Calculated properties

r2SCAN run on Li8PuS6 (space group R-3, No. 148) finished: calculated least direct gap = 0.99 eV, calculated band gap with spin-orbit coupling = 0.79 eV
PBEsol run on Na2Zn17 (space group R-3m, No. 166) finished: magnetic moment = 0.0 μB per atom
r2SCAN run on (111) InCr2Se4 surface (space group Fd-3m, No. 227), top layer Cr, then In finished: work function = 3.9 eV
HSE06 with spin–orbit coupling run on KAl(BH4)4 (space group Fddd, No. 70), holes finished: Seebeck coefficient at 600 K (doping 1e+18 per cm³) = 786 μV/K, Seebeck coefficient at 600 K (doping 1e+19 per cm³) = 588 μV/K, Seebeck coefficient at 600 K (doping 1e+20 per cm³) = 390 μV/K, Seebeck coefficient at 600 K (doping 1e+21 per cm³) = 198 μV/K
HSE06 with spin–orbit coupling run on Ta2Rh2InSb (space group I-42d), electrons finished: Seebeck coefficient at 600 K (doping 1e+18 per cm³) = -585 μV/K, Seebeck coefficient at 600 K (doping 1e+19 per cm³) = -389 μV/K, Seebeck coefficient at 600 K (doping 1e+20 per cm³) = -204 μV/K, Seebeck coefficient at 600 K (doping 1e+21 per cm³) = -77 μV/K
r2SCAN run on C15 NbCo2 (space group Fd-3m, No. 227) finished: vibrational free energy (50 K) = 36 meV/atom, vibrational free energy (100 K) = 34 meV/atom, vibrational free energy (200 K) = 19 meV/atom, vibrational free energy (298 K) = -7 meV/atom, vibrational free energy (600 K) = -127 meV/atom, vibrational free energy (1000 K) = -345 meV/atom
r2SCAN run on ZrPt6Zn (space group P4/mmm, No. 123) finished: interband ε2 (3 eV) = 23, interband ε2 (5 eV) = 9.3
SevenNet-l3i5 (machine-learned potential) run on Ta2Ni7 (space group C2/m, No. 12) finished: bulk modulus = 222 GPa
r2SCAN run on SrP2 (space group P21/c) finished: highest polar longitudinal frequency = 428 cm-1
r2SCAN run on Ca2Pt3 (space group Cmce) (remark: metallic, and in good metals electrons carry most of the heat) finished: bulk over shear modulus = 2.69, longitudinal sound speed = 3.80 km/s, transverse sound speed = 1.89 km/s, mean sound speed = 2.12 km/s, Debye temperature = 229 K, minimum lattice thermal conductivity = 0.55 W/(m K)
OFR2 run on galena (PbS) (space group Fm-3m, No. 225) finished: TO phonon at Γ = 65.6 cm⁻¹; vs lab value: zone-centre TO phonon = 64.9 cm⁻¹ (infrared absorption maximum)
HSE06 run on CsInUBr6 (space group P-31c, No. 163) finished: calculated band gap = 2.5 eV
r2SCAN run on TaMo15 (space group Pm-3m, No. 221) finished: states at Fermi level with spin-orbit coupling = 0.45 per eV per atom
r2SCAN run on Si85N15 glass (at.%, density 2.255 g/cm³) (remark: a learned potential made the glass) finished: static dielectric constant = 14.4
r2SCAN+rVV10 run on I-4 ZnIn2Se4(100) on I4/mmm K2MgH4(001) finished: work of separation = 0.20 J/m², shortest distance across = 3.14 Å, interface dipole = 0.90 eV
r2SCAN+rVV10 with HSE06 band edges run on Al4C3(0001) on top of ZnO(0001)A finished: valence offset (film less substrate) = 1.96 eV, conduction offset (film less substrate) = 1.58 eV